DFT results

With r2SCAN+rVV10, we obtain for Ca3EuBi2O [I4mm] a nearest neighbours (Ca–O) of 2.37 Å, a nearest neighbours (Eu–O) of 2.91 Å, a nearest neighbours (Eu–Bi) of 3.25 Å and a nearest neighbours (Ca–Bi) of 3.29 Å.
With DFT-r2SCAN, we obtain for Ba8In2Ga [C2/m] a nearest neighbours (Ba–Ga) of 3.50 Å and a nearest neighbours (Ba–In) of 3.53 Å.
With r2SCAN+rVV10, we obtain for La8Bi3AsTe4 [R-3m] a nearest neighbours (La–As) of 3.11 Å, a nearest neighbours (La–Bi) of 3.24 Å and a nearest neighbours (La–Te) of 3.25 Å.
With r2SCAN+U, we obtain for Cu2VO3(AsO4) [Cm] a nearest neighbours (V–O) of 1.65 Å, a nearest neighbours (As–O) of 1.68 Å and a nearest neighbours (Cu–O) of 1.86 Å.
With r2SCAN+U+rVV10, we obtain for Cs2Mn3I8 [C2/m] a nearest neighbours (Mn–I) of 2.88 Å and a nearest neighbours (Cs–I) of 3.73 Å.
Calculations on Zr3NbN3 [Cmcm] with DFT-r2SCAN yield a nearest neighbours (Nb–N) of 2.15 Å and a nearest neighbours (Zr–N) of 2.23 Å.
Calculations on ScTi2Nb [P4/mmm] with DFT-r2SCAN yield a nearest neighbours (Ti–Nb) of 2.79 Å and a nearest neighbours (Sc–Ti) of 3.09 Å.
With DFT-r2SCAN, we obtain for Ti2Ag [I4/mmm] a nearest neighbours (Ti–Ti) of 2.79 Å and a nearest neighbours (Ti–Ag) of 2.91 Å.
With DFT-r2SCAN, we obtain for ScRuGe [P-62m] a nearest neighbours (Ru–Ge) of 2.46 Å and a nearest neighbours (Sc–Ge) of 2.74 Å.
Calculations on Dy5B2C5 [P4/ncc] with DFT-r2SCAN yield a nearest neighbours (B–C) of 1.46 Å and a nearest neighbours (Dy–C) of 2.41 Å.
Calculations on Rb2Ag2PuS4 [C2/m] with r2SCAN+rVV10 yield a nearest neighbours (Ag–S) of 2.51 Å, a nearest neighbours (Pu–S) of 2.72 Å and a nearest neighbours (Rb–S) of 3.34 Å.
With r2SCAN+rVV10, we obtain for selenium disulphide [C2] a nearest neighbours (S–S) of 2.05 Å and a nearest neighbours (Se–S) of 2.21 Å.
Calculations on Ga5P3Te2S [Pmm2] with DFT-r2SCAN yield a nearest neighbours (Ga–S) of 2.25 Å, a nearest neighbours (Ga–P) of 2.34 Å and a nearest neighbours (Ga–Te) of 2.61 Å.
Calculations on Rh2InSn [P4/mmm] with DFT-r2SCAN yield a nearest neighbours (Rh–In) of 2.80 Å and a nearest neighbours (Rh–Sn) of 2.80 Å.
Calculations on HfRh6SiP3 [P-6] with DFT-r2SCAN yield a nearest neighbours (Rh–P) of 2.22 Å, a nearest neighbours (Rh–Si) of 2.45 Å and a nearest neighbours (Hf–P) of 2.88 Å.
With DFT-r2SCAN, we obtain for Ti3NiIr2In2Al [Amm2] a nearest neighbours (Ni–Al) of 2.36 Å, a nearest neighbours (Ni–In) of 2.57 Å, a nearest neighbours (Ir–Al) of 2.61 Å and a nearest neighbours (Ti–Ir) of 2.65 Å.